Calculated properties

[DFT (r2SCAN)] Sc4GaAsTe2 [P2/m]: field gradient Vzz (Ga) = 3.95 ×10²¹ V/m², field gradient's asymmetry (Ga) = 0.36, quadrupole coupling size (Ga) = 16.3 MHz, highest NQR line (Ga) = 8.34 MHz, field gradient Vzz (As) = -0.55 ×10²¹ V/m², field gradient's asymmetry (As) = 0.08
[DFT (r2SCAN)] AgCu3Pd12 [P4/mmm]: field gradient Vzz (Ag) = 0.43 ×10²¹ V/m², field gradient's asymmetry (Ag) = 0.00
[DFT (r2SCAN)] Sc3CSF [P21/m]: field gradient Vzz (C) = 0.38 ×10²¹ V/m², field gradient's asymmetry (C) = 0.37, field gradient Vzz (S) = 2.48 ×10²¹ V/m², field gradient's asymmetry (S) = 0.07, quadrupole coupling size (S) = 4.16 MHz, highest NQR line (S) = 2.08 MHz
[DFT (r2SCAN)] Rh2BaAsP [Cmcm]: field gradient Vzz (As) = -3.82 ×10²¹ V/m², field gradient's asymmetry (As) = 0.22, quadrupole coupling size (As) = 28.7 MHz, highest NQR line (As) = 14.5 MHz, field gradient Vzz (P) = -2.62 ×10²¹ V/m², field gradient's asymmetry (P) = 0.03
[DFT (r2SCAN)] La3NiRh2In2Sn [Amm2]: field gradient Vzz (In) = -5.25 ×10²¹ V/m², field gradient's asymmetry (In) = 0.32, quadrupole coupling size (In) = 98.0 MHz, highest NQR line (In) = 16.2 MHz, field gradient Vzz (Sn) = -9.20 ×10²¹ V/m², field gradient's asymmetry (Sn) = 0.80
[r²SCAN+rVV10] MgIn2Bi [P4/mmm]: field gradient Vzz (Mg) = 1.09 ×10²¹ V/m², field gradient's asymmetry (Mg) = 0.00, quadrupole coupling size (Mg) = 5.26 MHz, highest NQR line (Mg) = 1.58 MHz, field gradient Vzz (In) = 6.29 ×10²¹ V/m², field gradient's asymmetry (In) = 0.80
[DFT (r2SCAN)] Ru2GaB2 [I4/mmm]: field gradient Vzz (Ru) = -7.40 ×10²¹ V/m², field gradient's asymmetry (Ru) = 0.00, quadrupole coupling size (Ru) = 82.3 MHz, highest NQR line (Ru) = 24.7 MHz, field gradient Vzz (Ga) = 0.28 ×10²¹ V/m², field gradient's asymmetry (Ga) = 0.00
[r²SCAN+rVV10] ZnCdTeSe [R3m]: field gradient Vzz (Te) = 14.7 ×10²¹ V/m², field gradient's asymmetry (Te) = 0.00, field gradient Vzz (Se) = -5.04 ×10²¹ V/m², field gradient's asymmetry (Se) = 0.00
[DFT (r2SCAN)] Ga2Cr3V3 [R32]: field gradient Vzz (V) = -2.10 ×10²¹ V/m², field gradient's asymmetry (V) = 0.28, quadrupole coupling size (V) = 2.64 MHz, highest NQR line (V) = 0.562 MHz, field gradient Vzz (Cr) = 1.31 ×10²¹ V/m², field gradient's asymmetry (Cr) = 0.71
[DFT (r2SCAN)] Ta3CoAl2N [Fd-3m]: field gradient Vzz (N) = -0.32 ×10²¹ V/m², field gradient's asymmetry (N) = 0.21, quadrupole coupling size (N) = 0.156 MHz, highest NQR line (N) = 0.125 MHz
[r²SCAN+rVV10] Na3Tl3CdCl8 [R-3m]: field gradient Vzz (Na) = 0.25 ×10²¹ V/m², field gradient's asymmetry (Na) = 0.07, quadrupole coupling size (Na) = 0.618 MHz, highest NQR line (Na) = 0.309 MHz, field gradient Vzz (Tl) = -8.64 ×10²¹ V/m², field gradient's asymmetry (Tl) = 0.26
[r²SCAN+rVV10] ZnSr2O2IBr [I4mm]: field gradient Vzz (Zn) = 14.1 ×10²¹ V/m², field gradient's asymmetry (Zn) = 0.00, quadrupole coupling size (Zn) = 41.7 MHz, highest NQR line (Zn) = 12.5 MHz, field gradient Vzz (O) = 6.14 ×10²¹ V/m², field gradient's asymmetry (O) = 0.46
[DFT (r2SCAN)] Ti6CoSe2 [P-62m]: field gradient Vzz (Co) = 6.62 ×10²¹ V/m², field gradient's asymmetry (Co) = 0.00, quadrupole coupling size (Co) = 67.3 MHz, highest NQR line (Co) = 14.4 MHz, field gradient Vzz (Se) = -5.22 ×10²¹ V/m², field gradient's asymmetry (Se) = 0.00
[DFT (r2SCAN)] Ca2RuNbO6 [P21/m]: field gradient Vzz (Ru) = 3.69 ×10²¹ V/m², field gradient's asymmetry (Ru) = 0.24, quadrupole coupling size (Ru) = 41.0 MHz, highest NQR line (Ru) = 12.2 MHz, field gradient Vzz (Nb) = 5.08 ×10²¹ V/m², field gradient's asymmetry (Nb) = 0.19
[DFT (r2SCAN)] TaInMg2N4 [I-42m]: field gradient Vzz (Mg) = -0.175 ×10²¹ V/m², field gradient's asymmetry (Mg) = 0.00, quadrupole coupling size (Mg) = 0.843 MHz, highest NQR line (Mg) = 0.253 MHz, field gradient Vzz (In) = 4.95 ×10²¹ V/m², field gradient's asymmetry (In) = 0.00
[r²SCAN+U] Fe2LaPbO6 [Imm2]: field gradient Vzz (Pb) = -5.92 ×10²¹ V/m², field gradient's asymmetry (Pb) = 0.24, field gradient Vzz (La) = -6.03 ×10²¹ V/m², field gradient's asymmetry (La) = 0.62, quadrupole coupling size (La) = 30.0 MHz, highest NQR line (La) = 6.17 MHz
[r²SCAN+rVV10] Sn4I7Br [P3m1]: field gradient Vzz (Br) = -4.25 ×10²¹ V/m², field gradient's asymmetry (Br) = 0.00, quadrupole coupling size (Br) = 31.7 MHz, highest NQR line (Br) = 15.9 MHz
[r²SCAN+rVV10] C18H17ClFNOS [P21]: field gradient Vzz (O) = -18.2 ×10²¹ V/m², field gradient's asymmetry (O) = 0.28, quadrupole coupling size (O) = 11.3 MHz, highest NQR line (O) = 3.33 MHz, field gradient Vzz (N) = -9.95 ×10²¹ V/m², field gradient's asymmetry (N) = 0.20
[DFT (r2SCAN)] NpLaK2O6 [Fm-3m]: field gradient Vzz (K) = 0.00 ×10²¹ V/m², field gradient Vzz (La) = 0.00 ×10²¹ V/m², field gradient Vzz (Np) = 0.00 ×10²¹ V/m², field gradient Vzz (O) = 2.79 ×10²¹ V/m², field gradient's asymmetry (O) = 0.00, quadrupole coupling size (O) = 1.72 MHz
[r²SCAN+U] copper monoxide [C2/m]: field gradient Vzz (O) = -1.00 ×10²¹ V/m², field gradient's asymmetry (O) = 0.76, quadrupole coupling size (O) = 0.618 MHz, highest NQR line (O) = 0.170 MHz
[DFT (r2SCAN)] Rh3V2Ge [Cmmm]: field gradient Vzz (Ge) = 4.27 ×10²¹ V/m², field gradient's asymmetry (Ge) = 0.15, quadrupole coupling size (Ge) = 20.2 MHz, highest NQR line (Ge) = 3.37 MHz
[r²SCAN+rVV10] AlInRb2Se4 [Fddd]: field gradient Vzz (Se) = -18.4 ×10²¹ V/m², field gradient's asymmetry (Se) = 0.52
[DFT (r2SCAN)] RuLa2 [Pnma]: field gradient Vzz (Ru) = -2.52 ×10²¹ V/m², field gradient's asymmetry (Ru) = 0.07, quadrupole coupling size (Ru) = 28.1 MHz, highest NQR line (Ru) = 8.41 MHz
[DFT (r2SCAN)] Ta4CoB [P4/mcc]: field gradient Vzz (Ta) = 12.7 ×10²¹ V/m², field gradient's asymmetry (Ta) = 0.48, quadrupole coupling size (Ta) = 975 MHz, highest NQR line (Ta) = 204 MHz, field gradient Vzz (Co) = -0.31 ×10²¹ V/m², field gradient's asymmetry (Co) = 0.00
[DFT (r2SCAN)] Mg4Pt2Zn [R-3m]: field gradient Vzz (Zn) = 0.57 ×10²¹ V/m², field gradient's asymmetry (Zn) = 0.00, quadrupole coupling size (Zn) = 1.67 MHz, highest NQR line (Zn) = 0.501 MHz
[r²SCAN+rVV10] C7H7CuINO [P212121]: field gradient Vzz (I) = 26.9 ×10²¹ V/m², field gradient's asymmetry (I) = 0.86, quadrupole coupling size (I) = 448 MHz, highest NQR line (I) = 121 MHz
[DFT (r2SCAN)] V4RuIr5 [P4/mmm]: field gradient Vzz (Ru) = -1.54 ×10²¹ V/m², field gradient's asymmetry (Ru) = 0.00, quadrupole coupling size (Ru) = 17.2 MHz, highest NQR line (Ru) = 5.15 MHz
[DFT (r2SCAN)] Al4InAu3Ba2 [P-4m2]: field gradient Vzz (Ba) = 4.42 ×10²¹ V/m², field gradient's asymmetry (Ba) = 0.45, quadrupole coupling size (Ba) = 25.2 MHz, highest NQR line (Ba) = 13.0 MHz, field gradient Vzz (In) = -12.9 ×10²¹ V/m², field gradient's asymmetry (In) = 0.00
[r²SCAN+rVV10] InAlS3 [Cmc21]: field gradient Vzz (In) = 12.2 ×10²¹ V/m², field gradient's asymmetry (In) = 0.68, quadrupole coupling size (In) = 228 MHz, highest NQR line (In) = 36.6 MHz, field gradient Vzz (Al) = 0.86 ×10²¹ V/m², field gradient's asymmetry (Al) = 0.23
[DFT (r2SCAN)] In4Ni2MgY [Amm2]: field gradient Vzz (Y) = 7.09 ×10²¹ V/m², field gradient's asymmetry (Y) = 0.77, field gradient Vzz (Mg) = -1.05 ×10²¹ V/m², field gradient's asymmetry (Mg) = 0.52, quadrupole coupling size (Mg) = 5.05 MHz, highest NQR line (Mg) = 1.45 MHz
[DFT (r2SCAN)] V2OsRbO8 [C2/m]: field gradient Vzz (Rb) = -3.07 ×10²¹ V/m², field gradient's asymmetry (Rb) = 0.15, quadrupole coupling size (Rb) = 9.91 MHz, highest NQR line (Rb) = 4.97 MHz, field gradient Vzz (V) = 2.21 ×10²¹ V/m², field gradient's asymmetry (V) = 0.94
[DFT (r2SCAN)] Zr2NiSe4 [C2/m]: field gradient Vzz (Ni) = 2.47 ×10²¹ V/m², field gradient's asymmetry (Ni) = 0.99, quadrupole coupling size (Ni) = 9.67 MHz, highest NQR line (Ni) = 5.56 MHz, field gradient Vzz (Zr) = -3.09 ×10²¹ V/m², field gradient's asymmetry (Zr) = 0.27